Computed values

crystal & functional & result \\
\hline
florenskyite (TiFeP) & r²SCAN & ⟨V_Bader⟩(Ti) 9.6 Å^3; ⟨V_Bader⟩(Fe) 11.3 Å^3; ⟨V_Bader⟩(P) 16.8 Å^3 \\
TiSi2-type RuAl₂ & r²SCAN & shear elastic modulus 115 GPa; Young's modulus 286 GPa \\